Crystal; Symmetry; Functional; Remark; Result
CaSbAsO6; P312; r²SCAN; -; "volume of the unit cell 112.0 Å³; number of atoms in the cell 9; volume per atom 12.44 Å³"
Mg-Mn-Au compound Mg4MnAu5; P4/mmm; r²SCAN; -; "volume of the unit cell 173.1 Å³; number of atoms in the cell 10"
L10 NiPt; -; HSE06; -; volume of the unit cell (2 atoms) 27.18 Å³
platinum zinc tin antimonide Pt3Zn3SnSb; Pmm2; PET-MAD-S 1.6 (machine-learned potential); doubtful: it relaxed to a cell whose proportions differ from the given one's by over 8%; volume of the unit cell (Z = 1) 137.3 Å³
Nb2Zr2C3; R3m; r2SCAN+rVV10+SOC; -; volume of the unit cell (hexagonal axes, Z = 3) 283.9 Å³
lanthanum potassium oxide LaKO2; P63/mmc; PBEsol; -; "volume of the unit cell 173.7 Å³; number of atoms in the cell 8"
Zr2Si; I4/mcm; AM05; -; "volume of the unit cell (Z = 4) 226.5 Å³; volume per atom 18.88 Å³"
Li4BiCo3O8; C2/m; PBE+U; -; "volume of the unit cell (Z = 2) 320.3 Å³; volume per atom 10.01 Å³"
cesium silver aluminum fluoride Cs2AgAlF6; R-3m; r2SCAN+rVV10; -; "volume of the unit cell (hexagonal axes) 1016 Å³; number of formula units Z 6"
Eu-Co-Ni-In compound EuCo4Ni5In2; P4/mbm; PBE+U; -; "volume of the unit cell (Z = 2) 336.2 Å³; volume per atom 14.01 Å³"
Au-Ag-In compound Au3AgIn; P3m1; PET-MAD-S 1.6 (machine-learned potential); -; "volume of the unit cell 103.0 Å³; number of formula units Z 1"
RaCa2In6O12; P-6; r²SCAN; -; "volume of the unit cell (21 atoms) 279.3 Å³; volume per atom 13.30 Å³"
tin silicide SnSi2; Imma; r²SCAN; -; "volume of the unit cell 291.4 Å³; number of atoms in the cell 12"
ZnWO4 (zinc tungstate); P1; PET-OMAD-S (machine-learned potential); -; "volume of the unit cell 274.0 Å³; number of formula units Z 4; volume per atom 11.42 Å³"
La-Mg-Sn compound LaMg6Sn6; Immm; r²SCAN; -; "volume of the unit cell 649.5 Å³; number of atoms in the cell 26"
Sc-Ru-Zn compound Sc2RuZn2; I4/mmm; PET-OMat-S (machine-learned potential); -; "volume of the unit cell 172.4 Å³; number of formula units Z 2"
Ta-W-Ti compound TaW2Ti2; I4/mmm; EAM (force field); -; "volume of the unit cell 169.7 Å³; number of atoms in the cell 10"
GaAl4Sb5; Imm2; LDA; -; volume of the unit cell (20 atoms) 571.5 Å³
copper zinc telluride CuZn3Te4; P-43m; HISS; -; "volume of the unit cell 220.3 Å³; number of atoms in the cell 8; volume per atom 27.54 Å³"
zinc aluminum nitride Zn3Al2N4; C2/c; PET-OMAD-S+D3(BJ) (machine-learned potential); -; "volume of the unit cell 486.2 Å³; number of formula units Z 4; volume per atom 13.51 Å³"
Au-Cu-Ag-In compound AuCu5AgIn2; Cm; r²SCAN; -; volume of the unit cell (18 atoms) 268.6 Å³
MgMn5SSe5; Cm; N12; not the ground state; "volume of the unit cell 396.8 Å³; number of formula units Z 2"
lithium thallium titanium telluride LiTlTiTe3; P21/m; r2SCAN+rVV10; -; volume of the unit cell (Z = 2) 336.0 Å³
CsAu (cesium auride); Pm-3m; MACE-MPA-0 (machine-learned potential); -; "volume of the unit cell (Z = 1) 84.30 Å³; volume per atom 42.15 Å³"